First-principles data

orthorhombic Ta3SiC [Cmcm, #63] by r²SCAN -> incompressibility 256 GPa
monoclinic Li2BeSiO4 [Pc, #7], at 300 K by r²SCAN -> lattice thermal conductivity along the a axis 28 W m⁻¹ K⁻¹, lattice thermal conductivity along the b axis 26 W m⁻¹ K⁻¹, κph ∥ c 28 W m⁻¹ K⁻¹
tetragonal La3Th2Ti2N8 [I4/mmm, #139] by r²SCAN -> ρ_calc 7.76 g cm⁻³, energy above the convex hull of competing phases 115 meV atom⁻¹, crystal binding energy relative to isolated atoms 6.44 eV per atom, density of states at the Fermi energy 0.12 per eV per atom
BaLaZnRuO6 [P1], (001) surface by r²SCAN (remark: may be polar) -> surface energy γ 1.15 J/m2
cubic ThOs4As12 [Im-3, #204], valence-band holes by HSE06+SOC -> peak thermoelectric power factor per relaxation time at 300 K for a thermopower magnitude of 100 μV/K or more 2.6 ×10¹⁰ W/(m K² s)
akimotoite (MgSiO3) [R-3], +4.5% uniaxial strain along [0001] by r²SCAN -> lowest optical phonon frequency at Γ (imaginary shown as negative) 255.2 cm-1, average lattice thermal conductivity at 300 K 18.39 W m⁻¹ K⁻¹, κL (⊥ c, 300 K) 21.45 W m⁻¹ K⁻¹, c-axis phonon thermal conductivity κph at T = 300 K 12.27 W m⁻¹ K⁻¹, orientation-averaged phonon thermal conductivity at 300 K for isotopically pure material 18.67 W m⁻¹ K⁻¹; vs measured: unstrained MgSiO3 (enstatite, Pbca): thermal conductivity 4.47 W/(m K) (293 K), thermal conductivity 4.34 W/(m K) (293 K), thermal conductivity 4.5 W/(m K) (298 K, average of literature measurements, mostly 20-35 C)
tetragonal AgCuHgGeS4 [I-4, #82], conduction electrons by r²SCAN+SOC (remark: The undoped crystal's own electrons and holes change the coefficient by 10 μV/K or more up to 10¹⁸ per cm³ at 600 K and up to 10¹⁹ at 900 K, and the second set's often at heavier doping and lower temperature too. Those values hang on the gap, and on giving electrons and holes the same relaxation time. r2SCAN usually makes a gap too narrow. HSE06 gives these bands a gap of 1.03 eV) -> thermopower S with 1e+18 carriers/cm³ at 300 K -191 μV K⁻¹, thermopower S with 1e+19 carriers/cm³ at 300 K -70 μV K⁻¹, thermopower S with 1e+20 carriers/cm³ at 300 K -27 μV K⁻¹
Rb2TlZn2F7 [I4/mmm] by r²SCAN -> E_hull 17 meV atom⁻¹, crystal binding energy relative to isolated atoms 3.70 eV per atom, ρ_calc 5.68 g cm⁻³, energy of formation including the spin-orbit interaction -2.628 eV per atom
Bi3CuNb12O36 [P1], (001) surface by r²SCAN (remark: may be polar) -> surface energy γ 0.82 J/m2
Cu host with H solute at T = 650 K by r²SCAN -> grain boundary segregation free energy -0.210 eV, strongest segregation energy -0.298 eV, misfit volume ΔV 2.89 Å^3
Zr5Fe4Rh [P4/mmm], (110) surface, 8.9 Å film by HSE03 -> total magnetic moment per atom 0.58 Bohr magnetons per atom
RbMoO3(IO3) [Pna21], N on O's site, site 4a at 0.06 0.52 0.97, in equilibrium with the phases into which the crystal would decompose by r²SCAN with HSE06 band edges (remark: further charges may be stable) -> formation energy for EF in the middle of the band gap 5.57 eV
monoclinic Cu2HgSnTe3Se [Cm, #8] by HSE06+SOC -> intrinsic thermopower along the most conductive direction at 300 K -118 μV K⁻¹, intrinsic thermopower along the most conductive direction at 600 K -111 μV K⁻¹, intrinsic thermopower along the most conductive direction at 900 K -100 μV K⁻¹, Seebeck coeff. (intrinsic, 2nd most conductive direction, 300 K) -156 μV K⁻¹, Seebeck coeff. (intrinsic, 2nd most conductive direction, 600 K) -100 μV K⁻¹, Seebeck coeff. (intrinsic, 2nd most conductive direction, 900 K) -80 μV K⁻¹
orthorhombic Li3AlSiO5 [Pna2_1, #33] by r²SCAN -> shear elastic modulus 57.6 GPa, tensile modulus 142 GPa, Poisson's ratio σ 0.24, ρ_calc 2.63 g cm⁻³, hydrostatic bulk modulus 89.8 GPa, AU 0.07
monoclinic IrBi2 [C2/m, #12] by r²SCAN+rVV10 -> density of states at the Fermi level with spin-orbit coupling 0.49 per eV per atom
triclinic C15H15CuN2O6P [P-1, #2] by r²SCAN+rVV10 -> closest H–O contact distance 0.98 Å, closest H–C contact distance 1.08 Å, closest C–O contact distance 1.23 Å, closest N–C contact distance 1.33 Å, dNN(C–C) 1.36 Å, closest P–O contact distance 1.51 Å
tetragonal TaMnIrZn [I-4m2, #119] by r²SCAN -> electric field gradient Vzz at Zn -0.98 ×10²¹ V/m², asymmetry parameter of the electric field gradient at Zn 0.29, magnitude of e²qQ/h at the Zn site 2.90 MHz, frequency of the uppermost Zn NQR line 0.857 MHz
LiTlTi4(PO4)6 [R-3] by HSE -> total magnetic moment per atom 0.00 Bohr magnetons per atom
amorphous Ge38Si14Se33.1S14.9 (at.%) by HSE (remark: a learned potential made the glass) -> computed Eg (without band tails) 1.994 eV
triclinic Cu6CoF12 [P-1, #2] by r²SCAN+U -> mean Bader effective charge QB of Cu 1.23 e, mean Bader effective charge QB of Co 1.56 e, mean Bader effective charge QB of F -0.75 e
monoclinic InAl3Te6 [Pm, #6] by r²SCAN -> ρ_calc 4.71 g cm⁻³, energy above the convex hull of competing phases 17 meV atom⁻¹, crystal binding energy relative to isolated atoms 3.20 eV per atom
monoclinic Mg2AsPO7 [Cm, #8] by HSE -> computed largest energy gap near the Fermi level 6.247 eV, computed highest occupied to lowest unoccupied eigenvalue gap 6.247 eV
tetragonal Ta4CoNi [P4/mcc, #124] by r²SCAN -> number of 5d electrons per tantalum atom in filled states 4.0, centroid of the occupied Ta 5d PDOS (EF = 0) -2.26 eV, number of 3d electrons per cobalt atom in filled states 7.8, centroid of the occupied Co 3d PDOS (EF = 0) -2.26 eV, number of 3d electrons per nickel atom in filled states 8.7, centroid of the occupied Ni 3d PDOS (EF = 0) -2.83 eV
monoclinic Ag2HgSiSeTe3 [Cm, #8] by HSE -> mean atomic volume 30.2 Å³ per atom
monoclinic C2H8N10 [P2_1/c, #14] by r²SCAN+rVV10 -> effective mass of holes in the a direction 2.3 m_0
HfIr3(100)/Ni2B(101) junction by r²SCAN+rVV10 -> work of separation 5.10 J/m2, d_min (film–substrate) 2.04 Å, contact potential Vc -0.15 eV
tetragonal IrAuZn [P4/nmm, #129] by r²SCAN -> mean Bader effective charge QB of Ir -0.31 e, mean Bader effective charge QB of Au -0.27 e, mean Bader effective charge QB of Zn 0.58 e
rhombohedral LaRh4O8 [R-3m, #166] by r²SCAN -> total magnetic moment per atom 0.08 Bohr magnetons per atom
La2Ir3Sn [R-3m] by r²SCAN -> ε2 at 0.5 eV excluding the intraband (Drude) term 82, ε2 at 0.75 eV excluding the intraband (Drude) term 49, ε2 at 1 eV excluding the intraband (Drude) term 30, ε2 at 1.25 eV excluding the intraband (Drude) term 30, ε2 at 1.5 eV excluding the intraband (Drude) term 27, ε2 at 2 eV excluding the intraband (Drude) term 21
MgZrIrIn [F-43m] by optB86b-vdW -> lowest optical phonon frequency at Γ (imaginary shown as negative) 128.1 cm-1
hexagonal CaZnSi [P6_3/mmc, #194] by r²SCAN -> Ca 3d partial density of states at the Fermi level per eV per Ca atom 0.20, Zn 3d partial density of states at the Fermi level per eV per Zn atom 0.003, Si 3p partial density of states at the Fermi level per eV per Si atom 0.071
delafossite AgInO2 [R-3m], In on Ag's site by r²SCAN with HSE06 band edges (remark: further charges may be stable) -> unpaired electron count at charge +2 0.00, unpaired electron count at charge +1 1, unpaired electron count at charge 0 0.00